Simulation summary

Within r²SCAN, a (100)-oriented surface of CsCl-type CoZr (half a plane of Zr termination above Co) is found to have a site-projected magnetic moment of the outermost Co atoms of 1.20 μ_B. Within r²SCAN+U, a (130)-oriented surface of NiAgF₃ (Cmcm, orthorhombic) (Ag termination above F) is found to have a site-projected magnetic moment of the outermost Ni atoms of 1.71 μ_B. Within r²SCAN+rVV10, a (010)-oriented surface of YbLaSe₃ (Cmcm, orthorhombic) (half a plane of La termination above 2 Se) is found to have a site-projected magnetic moment of the outermost Yb atoms of 0.60 μ_B. Within r²SCAN+U, a (100)-oriented surface of MnCaP₂O₇ (P-1, triclinic) (O termination above O) is found to have a site-projected magnetic moment of the outermost Mn atoms of 4.20 μ_B. A (111)-oriented surface of double perovskite WNiBa₂O₆ (half a plane of Ni termination above BaO₃) was studied in r²SCAN+U, where its site-projected magnetic moment of the outermost Ni atoms equals 1.50 μ_B. A (102)-oriented surface of CoBa₂F₆ (I4/mmm, tetragonal) (half a plane of F termination above Ba) was studied in r²SCAN+U, where its site-projected magnetic moment of the outermost Co atoms equals 2.55 μ_B. A (10-1)-oriented surface of X1-Gd₂SiO₅ (O termination above 2 O) was studied in r²SCAN, where its site-projected magnetic moment of the outermost Gd atoms equals 6.84 μ_B. Within r²SCAN, a (310)-oriented surface of Pd₂MnZn₂O₈ (C2/m, monoclinic) (O termination above O) is found to have a site-projected magnetic moment of the outermost Mn atoms of 2.35 μ_B.